First-principles data

r2SCAN meta-GGA gives Rb3Ir2H9 (P63/mmc) a volume of 16.4 Å3/atom.
r2SCAN meta-GGA gives cubic Mg8Rh4B (Fd-3m, no. 227) an ω_p of 3.8 eV, a r.m.s. band velocity at the Fermi level of 0.48 ×10⁶ m/s, a N(E_F) for both spins of 0.41 per eV per atom, an electron–phonon mass-enhancement parameter λ of 0.40, a transport electron-phonon coupling constant of 0.40 and an energy below which phonons contribute 50% of the transport coupling constant λ_tr of 12 meV.
r²SCAN+rVV10 predicts that triclinic C14H14F6N2O6S2 (P-1, no. 2) has a N 2p orbital occupancy per atom of 3.5, a centre of gravity of the occupied N 2p states with respect to the top of the valence band of -6.24 eV, a S 3p orbital occupancy per atom of 1.4, a centre of gravity of the occupied S 3p states with respect to the top of the valence band of -5.71 eV, a F 2p orbital occupancy per atom of 5.1 and a centre of gravity of the occupied F 2p states with respect to the top of the valence band of -5.57 eV.
r2SCAN meta-GGA predicts that tetragonal Ce2Sc2Si2C (I4/mmm, no. 139) has a density of states at the Fermi level of 0.36 per eV per atom.
r2SCAN meta-GGA predicts that tetragonal Nb4VNi4P4 (I4/m, no. 87) has a free-carrier plasma energy without interband screening of 2.45 eV, a minimum unscreened plasma energy over polarizations of 2.38 eV, a lowest plasmon frequency of 21.81 eV, a solar absorptance α_s (opaque) of 44 %, a luminous transmittance T_lum for a 10 nm thin film of 22 % and a bandwidth of hyperbolic dispersion of 0.00 eV.
a dielectric-dependent hybrid + SOC predicts that LaAl0.25Sc0.75O3/CaZrO3 on CaZrO3(001) (remark: this method failed a lab check: barrier for electrons) has a conduction band offset ΔE_c (positive if lower in LaAl0.25Sc0.75O3) of -0.650 eV.
r2SCAN meta-GGA gives Pd3ZnSb (P21/m) a principal EFG component V_zz at the Zn site of 3.89 ×10²¹ V/m², a η of the EFG at Zn of 0.09, an absolute value of the nuclear quadrupole coupling constant of zinc of 11.5 MHz, a frequency of the uppermost Zn NQR line of 3.44 MHz, a principal EFG component V_zz at the Sb site of 10.3 ×10²¹ V/m² and a η of the EFG at Sb of 0.67.
r2SCAN meta-GGA gives monoclinic Tl2Ti2O5 (C2/m, no. 12) an energy offset between the first and second valence bands of 0.00 eV.